First-principles data

Q: What does DFT (r2SCAN) give for Zn2Sn3O8 in #186 (300 K)?
A: The a-axis lattice thermal conductivity of a single 100 nm grain is 5.6 W m-1 K-1, the b-axis κ_ph within one 100 nm crystallite is 5.6 W m-1 K-1 and the c-axis κ_ph within one 100 nm crystallite is 2.8 W m-1 K-1.

Q: What does DFT (r2SCAN) give for Pd6Cu5Ge in #65?
A: The unscreened plasma frequency is 4.38 eV, the r.m.s. Fermi speed is 6.64 ×10⁵ m/s, the electrical resistivity times electron MFP is 18.1 ×10⁻¹⁶ Ω m², the lowest plasma frequency ω_p is 4.15 eV, the largest principal plasma frequency is 4.77 eV and the resistivity–mean free path product along the best axis is 15.1 ×10⁻¹⁶ Ω m².